According to DFT (r2SCAN), TaCoRuIr (space group Pmmm, no. 47) has an average Bader volume per Ta atom of 11.9 Å3, an average Bader volume per Co atom of 11.1 Å3, an average Bader volume per Ru atom of 15.1 Å3 and an average Bader volume per Ir atom of 17.7 Å3. At the DFT (r2SCAN) level, Zr6NiC4 (space group Cmcm, no. 63) shows an average Bader volume per Zr atom of 13.4 Å3, an average Bader volume per Ni atom of 22.8 Å3 and an average Bader volume per C atom of 14.9 Å3. At the DFT (r2SCAN) level, SnSiP3 (space group Pnma, no. 62) shows an average Bader volume per Sn atom of 20.2 Å3, an average Bader volume per Si atom of 9.5 Å3 and an average Bader volume per P atom of 25.6 Å3. At the DFT (r2SCAN) level, V4Cr3 (space group R-3m, no. 166) shows an average Bader volume per V atom of 11.8 Å3 and an average Bader volume per Cr atom of 13.8 Å3. At the r²SCAN+rVV10 level, C25H28O4 (space group P1, no. 1) shows an average Bader volume per C atom of 8.9 Å3, an average Bader volume per H atom of 6.8 Å3 and an average Bader volume per O atom of 16.2 Å3. At the DFT (r2SCAN) level, BaAg4Sn (space group F-43m, no. 216) shows an average Bader volume per Ba atom of 24.1 Å3, an average Bader volume per Ag atom of 20.6 Å3 and an average Bader volume per Sn atom of 29.8 Å3. According to r²SCAN+rVV10, Rb4SnBr6 (space group R-3c, no. 167) has an average Bader volume per Rb atom of 28.8 Å3, an average Bader volume per Sn atom of 22.8 Å3 and an average Bader volume per Br atom of 42.6 Å3. According to r²SCAN+rVV10, C11H9ClCuN9 (space group P2_1/m, no. 11) has an average Bader volume per Cu atom of 11.0 Å3, an average Bader volume per C atom of 8.5 Å3, an average Bader volume per N atom of 13.1 Å3, an average Bader volume per H atom of 6.3 Å3 and an average Bader volume per Cl atom of 28.6 Å3. According to r²SCAN+rVV10, Tl3YSb2Te6 (space group C2/m, no. 12) has an average Bader volume per Tl atom of 31.8 Å3, an average Bader volume per Y atom of 16.8 Å3, an average Bader volume per Sb atom of 25.3 Å3 and an average Bader volume per Te atom of 40.3 Å3. According to DFT (r2SCAN), Ti2AlC (space group R3m) has an average Bader volume per Ti atom of 10.2 Å3, an average Bader volume per Al atom of 22.2 Å3 and an average Bader volume per C atom of 12.9 Å3. According to DFT (r2SCAN), HfRuGa5 (space group P4/mmm, no. 123) has an average Bader volume per Hf atom of 14.8 Å3, an average Bader volume per Ru atom of 18.8 Å3 and an average Bader volume per Ga atom of 16.6 Å3. According to DFT (r2SCAN), L10 VIr has an average Bader volume per V atom of 9.1 Å3 and an average Bader volume per Ir atom of 18.3 Å3. At the DFT (r2SCAN) level, Ag6SF5 (space group C2/m, no. 12) shows an average Bader volume per Ag atom of 17.1 Å3, an average Bader volume per S atom of 17.9 Å3 and an average Bader volume per F atom of 12.0 Å3. According to DFT (r2SCAN), Lu3ScO6 (space group R-3, no. 148) has an average Bader volume per Lu atom of 12.3 Å3, an average Bader volume per Sc atom of 8.3 Å3 and an average Bader volume per O atom of 14.7 Å3. According to DFT (r2SCAN), Sc3Mg3Pt2Au (space group P-62m) has an average Bader volume per Sc atom of 12.2 Å3, an average Bader volume per Mg atom of 6.4 Å3, an average Bader volume per Pt atom of 38.1 Å3 and an average Bader volume per Au atom of 41.1 Å3. According to DFT (r2SCAN), Lu3SbO7 (space group P-1, no. 2) has an average Bader volume per Lu atom of 11.9 Å3, an average Bader volume per Sb atom of 9.0 Å3 and an average Bader volume per O atom of 13.5 Å3. At the r²SCAN+rVV10 level, Y4RhCl5 (space group C2/m, no. 12) shows an average Bader volume per Y atom of 16.4 Å3, an average Bader volume per Rh atom of 35.1 Å3 and an average Bader volume per Cl atom of 32.8 Å3. At the DFT (r2SCAN) level, Ta2Cr3Co (space group R-3m, no. 166) shows an average Bader volume per Ta atom of 15.2 Å3, an average Bader volume per Cr atom of 12.3 Å3 and an average Bader volume per Co atom of 13.6 Å3. According to DFT (r2SCAN), Co4Ni8Rh (space group C2/m) has an average Bader volume per Co atom of 10.4 Å3, an average Bader volume per Ni atom of 10.7 Å3 and an average Bader volume per Rh atom of 14.3 Å3. At the DFT (r2SCAN) level, Zn2Ga6Sn (space group P4/mmm, no. 123) shows an average Bader volume per Zn atom of 16.2 Å3, an average Bader volume per Ga atom of 17.9 Å3 and an average Bader volume per Sn atom of 25.6 Å3. According to DFT (r2SCAN), LuFe5P3 (space group Pnma) has an average Bader volume per Lu atom of 13.1 Å3, an average Bader volume per Fe atom of 10.8 Å3 and an average Bader volume per P atom of 16.5 Å3. According to DFT (r2SCAN), Y2FeRh2Ir2B4 (space group Fmmm, no. 69) has an average Bader volume per Y atom of 13.9 Å3, an average Bader volume per Fe atom of 11.8 Å3, an average Bader volume per Rh atom of 16.4 Å3, an average Bader volume per Ir atom of 17.8 Å3 and an average Bader volume per B atom of 8.8 Å3. At the DFT (r2SCAN) level, Y2HfPt2 (space group P4/mbm, no. 127) shows an average Bader volume per Y atom of 15.9 Å3, an average Bader volume per Hf atom of 21.1 Å3 and an average Bader volume per Pt atom of 29.7 Å3. According to r²SCAN+rVV10, LiCO2Br (space group Pmmn, no. 59) has an average Bader volume per Li atom of 3.9 Å3, an average Bader volume per C atom of 4.7 Å3, an average Bader volume per O atom of 17.5 Å3 and an average Bader volume per Br atom of 41.0 Å3. At the DFT (r2SCAN) level, Y2Fe3Ge4 (space group Cmce) shows an average Bader volume per Y atom of 15.0 Å3, an average Bader volume per Fe atom of 13.9 Å3 and an average Bader volume per Ge atom of 20.3 Å3. According to DFT (r2SCAN), CaPt2Al2 (space group P4/nmm, no. 129) has an average Bader volume per Ca atom of 13.3 Å3, an average Bader volume per Pt atom of 32.2 Å3 and an average Bader volume per Al atom of 7.3 Å3. At the r²SCAN+rVV10 level, RbAuPuTe3 (space group Cmcm) shows an average Bader volume per Rb atom of 28.2 Å3, an average Bader volume per Au atom of 26.2 Å3, an average Bader volume per Pu atom of 21.4 Å3 and an average Bader volume per Te atom of 41.0 Å3. At the DFT (r2SCAN) level, Fe3GaSn2 (space group P6/mmm, no. 191) shows an average Bader volume per Fe atom of 13.1 Å3, an average Bader volume per Ga atom of 19.2 Å3 and an average Bader volume per Sn atom of 22.2 Å3. At the DFT (r2SCAN) level, Mg3Ni2Ag (space group P4/mmm, no. 123) shows an average Bader volume per Mg atom of 5.7 Å3, an average Bader volume per Ni atom of 23.7 Å3 and an average Bader volume per Ag atom of 26.7 Å3. According to DFT (r2SCAN), LaAu2In2 (space group P4/nmm, no. 129) has an average Bader volume per La atom of 24.6 Å3, an average Bader volume per Au atom of 27.3 Å3 and an average Bader volume per In atom of 20.9 Å3. According to r²SCAN+U, K3SrPu2O9 (space group Cm, no. 8) has an average Bader volume per K atom of 19.2 Å3, an average Bader volume per Sr atom of 16.4 Å3, an average Bader volume per Pu atom of 13.6 Å3 and an average Bader volume per O atom of 15.9 Å3. According to DFT (r2SCAN), Ti4FeRu3 (space group Pmmm) has an average Bader volume per Ti atom of 9.3 Å3, an average Bader volume per Fe atom of 16.1 Å3 and an average Bader volume per Ru atom of 19.8 Å3.